Simulation summary

r2SCAN+rVV10 run on KAlSb4 (Pnma), (103) surface (remark: perhaps lowered by a distortion) finished: E_surf = 0.56 J/m^2
r2SCAN run on RuTmB2 (No. 62), (100) facet, Ru termination above 2 B finished: E_surf = 2.47 J/m^2
r2SCAN run on barium hexaboride (No. 221), (110) facet finished: E_surf = 2.27 J/m^2
PBEsol run on Ti2MgC (No. 160), (11-20) facet, 4.6 Å thick finished: E_surf = 2.20 J/m^2
r2SCAN run on BiCa2Na3O6 (No. 70), (001) facet, Na termination above CaO2 finished: E_surf = 1.05 J/m^2
r2SCAN run on TaFe2Ru9Ga2Al4 (P-1), (-121) surface finished: E_surf = 2.72 J/m^2
r2SCAN run on Na2Mg2FeH8 (Pbam), (110) surface, ending in H over 2 Na finished: E_surf = 0.46 J/m^2
r2SCAN run on CuKTe (No. 194), (11-24) facet finished: E_surf = 0.34 J/m^2
r2SCAN run on CdPtRb2 (No. 63), (011) facet (remark: perhaps lowered by a distortion) finished: E_surf = 0.29 J/m^2
r2SCAN run on TiHfPb2O6 (No. 107), (211) facet (remark: perhaps lowered by a distortion) finished: E_surf = 1.00 J/m^2
r2SCAN run on Al2Au2Th (No. 129), (101) facet finished: E_surf = 1.55 J/m^2
PBEsol run on NiCo2PdGe2 (No. 156), (11-20) facet, 4.0 Å thick finished: E_surf = 1.68 J/m^2
r2SCAN run on CuScSi (No. 189), (20-21) facet finished: E_surf = 1.67 J/m^2
r2SCAN run on Zn4SeS3 (No. 215), (100) facet finished: E_surf = 0.72 J/m^2
r2SCAN run on VNbSrNaO6 (No. 98), (100) facet finished: E_surf = 0.99 J/m^2
AM05 run on CaPd4Ga2Al (R-3m), (10-10) surface, 6.2 Å film (remark: doubtful: it includes the strain energy of another functional's geometry) finished: E_surf = 1.46 J/m^2
r2SCAN run on Fe2CoGe (F-43m), (100) surface, ending in half a plane of FeGe over FeCo finished: E_surf = 2.14 J/m^2
HSE12s+SOC run on HgCu2SiS3Se (No. 8), (010) facet, 15.5 Å thick (remark: doubtful: it includes the strain energy of another functional's geometry) finished: E_surf = 0.41 J/m^2
r2SCAN run on Rh4Mg4Ca5 (No. 87), (100) facet, half a layer of Ca termination above Rh finished: E_surf = 0.91 J/m^2
TM run on AuPdMg3 (No. 63), (010) facet, 7.9 Å thick (remark: doubtful: it includes the strain energy of another functional's geometry) finished: E_surf = 0.92 J/m^2
r2SCAN run on AuPt2HfLi2 (No. 123), (103) facet finished: E_surf = 1.29 J/m^2
r2SCAN run on Zr2CuGa3 (Cm), (010) surface finished: E_surf = 1.74 J/m^2
r2SCAN+rVV10 run on GaN5O14 (No. 5), (111) facet (remark: may be polar) finished: E_surf = 0.27 J/m^2
r2SCAN+rVV10 run on Al9InMg5Te20 (No. 82), (110) facet (remark: may be polar) finished: E_surf = 0.61 J/m^2